[r2SCAN] Cu2GaAsSe4 (space group I-42m, No. 121): mean atomic volume = 23.1 Å^3/atom
[r2SCAN] tin monophosphide (SnP) (space group I4mm, No. 107): ρph(300 K) along the best-conducting direction (r2SCAN) = 6.00 μΩ-cm, resistivity anisotropy ρ_max/ρ_min (r2SCAN) = 8.05, r2SCAN electron-phonon resistivity at 77 K in the Ziman approximation = 1.07 μΩ-cm, temperature coefficient of resistivity (TCR) due to electron-phonon scattering at 300 K, calculated with r2SCAN = 0.377 % per K, Drude momentum relaxation time at T = 300 K calculated with r²SCAN = 10.6 fs, Drude plasma frequency calculated with r2SCAN = 7.39 eV
[r2SCAN] Ba5Tm8Zn4O21 (space group I4/m): per-axis rms displacement of Ba atoms from equilibrium at 0 K = 0.036 Å, per-axis rms displacement of Tm atoms from equilibrium at 0 K = 0.029 Å, per-axis rms displacement of Zn atoms from equilibrium at 0 K = 0.039 Å, per-axis rms displacement of O atoms from equilibrium at 0 K = 0.057 Å
[r2SCAN+rVV10 and r2SCAN] AsS2 (space group C2, No. 5): electron Fröhlich coupling constant = 0.858, polaron binding energy E_pol (electron) = 26 meV, polaron mass for electrons = 1.5 m0, hole Fröhlich parameter αh = 0.604, hole polaron binding energy = 18 meV, m* (hole polaron) = 0.71 m0
[r2SCAN+rVV10] NaH (100)/CaO (100), lattice match 2: work of separation = 0.587 J/m^2, minimum interfacial distance = 2.36 Å, interface dipole = 0.253 eV
[r2SCAN] Zn4OSe3 (space group P-43m, No. 215): compression modulus = 78 GPa
[r2SCAN] orthorhombic potassium calcium fluoride (space group Pnma, No. 62): rms vibrational amplitude of F in the a direction at 298 K = 0.148 Å, F rms displacement from equilibrium along b, ⟨u_b²⟩^(1/2), at 298 K = 0.153 Å, rms displacement of F along c at 298 K = 0.145 Å
[r2SCAN + SOC] Cu2HgGeSe2S2 (space group Fmm2) (remark: The undoped crystal's own electrons and holes change the coefficient by 10 μV/K or more up to 10¹⁸ per cm³ at 300 K, up to 10¹⁹ at 600 K and up to 10²⁰ at 900 K, and the second set's often at heavier doping and lower temperature too. Those values, of which some even have their sign reversed, hang on the gap, and on giving electrons and holes the same relaxation time. r2SCAN usually makes a gap too narrow. HSE06 gives these bands a gap of 0.81 eV): intrinsic c-axis thermopower at 300 K = -258 μV/K, intrinsic c-axis thermopower at 600 K = -126 μV/K, intrinsic c-axis thermopower at 900 K = -99 μV/K